Computed values

Al$_{4}$NiCe(010) surface [Cmcm], 0.5 Al (out of 2 Al) termination above Al and, on the other side, 1.5 Al (out of 2 Al) termination above Al / DFT (r2SCAN) / γ$_{avg}$ 1.34 J m⁻² / directionally averaged mean tensile surface stress f 0.4 N/m
In$_{3}$P$_{2}$Sb [Imm2] / TM (remark: doubtful: it includes the strain energy of another functional's geometry) / formation energy -0.09 eV atom⁻¹
PtK$_{3}$H$_{5}$ [P4/mbm], p-type carriers / HSE06 with spin–orbit coupling / maximum power factor divided by relaxation time at 300 K 4.6 ×10¹⁰ W/(m K² s) / maximum power factor divided by relaxation time at 600 K 8.5 ×10¹⁰ W/(m K² s) / maximum power factor divided by relaxation time at 900 K 12 ×10¹⁰ W/(m K² s)
HoNiGe3 [Cmmm], (010) surface / RPA, on RPBE's structures / RPA adsorption energy of CO -0.26 eV
NbLaN$_{2}$ [Pnma] / DFT (r2SCAN) / average volume per atom 14.1 Å3/atom
fluorite americium dioxide, +2.25% biaxial strain in the (001) plane / PBEsol+SOC / magnetic moment per atom 1.55 μB/atom
Cs2NbV3F12 [R-3m] / r2SCAN+U / magnetic moment per atom 0.56 μB/atom
antifluorite Mg$_{2}$Si(111) on top of chalcopyrite CaGeN$_{2}$(001) / r2SCAN+rVV10 with HSE06 band edges / VBO (Mg$_{2}$Si − CaGeN$_{2}$) 1.88 eV / CBO (Mg$_{2}$Si − CaGeN$_{2}$) -1.59 eV
SnCuTm [P6$_{3}$/mmc] / hybrid DFT (HSE06) / electrical conductivity per relaxation time σ/τ of the undoped material at 300 K 270 ×10¹⁸ per Ω m s / electrical conductivity per relaxation time σ/τ of the undoped material at 600 K 270 ×10¹⁸ per Ω m s / electrical conductivity per relaxation time σ/τ of the undoped material at 900 K 270 ×10¹⁸ per Ω m s
Ga$_{41}$Mo$_{8}$(2$\bar{1}$$\bar{1}$3) surface [R$\bar{3}$] / DFT (r2SCAN) / surface energy γ 0.95 J m⁻²
LaNi5Ga2 [Immm] / DFT (r2SCAN) / ε$_{2}$ at 3 eV excluding the intraband (Drude) term 11 / ε$_{2}$ at 5 eV excluding the intraband (Drude) term 6.8
Ni$_{4}$Hf$_{2}$ScSi$_{4}$ [Immm] / DFT (r2SCAN) / Bader partial charge averaged over Sc sites 1.53 e / Bader partial charge averaged over Hf sites 1.67 e / Bader partial charge averaged over Ni sites -0.62 e / Bader partial charge averaged over Si sites -0.60 e
RhAcH$_{6}$ [R$\bar{3}$m] / DFT (r2SCAN) / ∂E$_{g}$/∂p -2.1 meV/GPa / theoretical ∂E$_{g}$/∂(ln V) 0.13 eV / theoretical hydrostatic deformation potential of the lowest direct gap (dE/d ln V) 2.37 eV / bulk modulus 64.3 GPa
AuSrO$_{2}$ [C2/m], gap: HSE06, wavelength: 589, thickness: 500 / r2SCAN with independent particles and HSE06's gap, at long wavelengths / static refractive index in the independent-particle approximation 2.30 / long-wavelength birefringence in the independent-particle approximation 0.343
a-(Al$_{2}$O$_{3}$)$_{0.29}$(TiO$_{2}$)$_{0.387}$(HfO$_{2}$)$_{0.323}$ / r2SCAN+rVV10 (remark: a learned potential made the glass) / specific mass 5.24 g/cm3
HfSc$_{6}$S$_{8}$ [Fm$\bar{3}$m] / DFT (r2SCAN) / Re(ε) at 633 nm -3.6 / ε″(633 nm) 2.3
Sn$_{4}$Mn$_{4}$YLa$_{2}$ [Immm], at 6 GPa / HISS (remark: not the ground state) / magnetic moment per atom 1.58 μB/atom
Al$_{5}$Mn$_{2}$Ti [I4/mmm], V$_{Ti}^{0}$, Ti-rich / DFT (r2SCAN) / formation energy 2.31 eV
ZrCoCuS$_{4}$ [Imma], free carriers (electrons) / r2SCAN with spin–orbit coupling (remark: The undoped crystal's own electrons and holes change the coefficient by 10 μV/K or more up to 10¹⁸ per cm³ at 300 K, up to 10²⁰ at 600 K and up to 10²⁰ at 900 K, and the second set's often at heavier doping and lower temperature too. Those values hang on the gap, and on giving electrons and holes the same relaxation time. r2SCAN usually makes a gap too narrow) / maximum power factor divided by relaxation time at 300 K 16 ×10¹⁰ W/(m K² s) / maximum power factor divided by relaxation time at 600 K 46 ×10¹⁰ W/(m K² s) / maximum power factor divided by relaxation time at 900 K 62 ×10¹⁰ W/(m K² s)
InB3O6 [Ibam] / r2SCAN shifted to the HSE06 gap / energy at which direct absorption first reaches 1 per micrometre 5.18 eV / theoretical energy difference ΔE (absorption onset minus band gap) 0.89 eV / energy at which direct absorption first reaches 10 per micrometre 6.04 eV / α at 589 nm (direct transitions only) 0.00 per μm / maximum theoretical PV efficiency for a 0.5-micrometer-thick absorber (direct absorption only) 0.0 %
LiAlSi2O6 [C2/c] / HSE06+D3 / elastic stiffness coefficient c$_{33}$ 291 GPa / elastic stiffness coefficient c$_{44}$ 105 GPa / elastic stiffness coefficient c$_{66}$ 88.7 GPa
ScRhGeAl$_{4}$ [P4/mmm] / DFT (r2SCAN) / formation energy -0.62 eV atom⁻¹
CuSr$_{2}$Ge$_{2}$O$_{7}$ [P$\bar{4}$2$_{1}$m] / DFT (r2SCAN) / theoretical lowest direct bandgap 1.17 eV
Y2Rh5AgGe2 [P4/mbm] / DFT (r2SCAN) / reflectance at 450 nm 47 % / reflectance at 550 nm 58 % / reflectance at 633 nm 61 % / reflectance at 650 nm 61 %